First-principles data

HfNpLiS4 in Imma | r2SCAN | Li–S nearest-neighbor distance: 2.44 Å | Hf–S nearest-neighbor distance: 2.54 Å | Np–S nearest-neighbor distance: 2.77 Å
Zn3Pt4ScSr2 in P-4m2 | r2SCAN | Sr 4d partial density of states at the Fermi level per eV per Sr atom: 0.47 | Sc 3d partial density of states at the Fermi level per eV per Sc atom: 1.13 | Pt 5d partial density of states at the Fermi level per eV per Pt atom: 0.16 | Zn 3d partial density of states at the Fermi level per eV per Zn atom: 0.010
Mg3La3AuIn2 in P-62m, (10-10) surface, 13.3 Å film | HSE03 | density of states within about 0.2 eV of the Fermi energy: 0.926 states/eV per atom
GaFeMn2 in P4/mmm | MACE-MPA-0 (machine-learned potential) | lowest q = 0 optical phonon frequency ν_opt (minus sign if imaginary): 123.7 cm⁻¹
CdAlBiS in R3m | LDA | lowest q = 0 optical phonon frequency ν_opt (minus sign if imaginary): 38.77 cm⁻¹
K(110) on CeO2(111) (fluorite structure) | r2SCAN+rVV10 with HSE06 band edges | n-type barrier height: 0.78 eV
calcium magnesium oxide in Pmmn | HSE06 | calculated Eg: 5.94 eV
cesium triiodide in R-3m | PBEsol | direction-averaged optical dielectric constant: 4.655 | direction-averaged n(0): 2.158
Zn6Cu2Ag2LuLa in Imm2, (010) plane strained biaxially by +1.6% | SOGGA11 | calculated Eg: 0.00 eV
Bi3TiCa in Pbcm | r2SCAN+rVV10 | N(EF): 0.46 per eV per atom
Au2Ba4AsP in P2/m | HSE06 | calculated Eg: 0.86 eV
indium(I) selenide in P-3m1 | r2SCAN+rVV10 | interband part of Im ε(ω) at a photon energy of 3 eV: 15 | interband part of Im ε(ω) at a photon energy of 5 eV: 4.4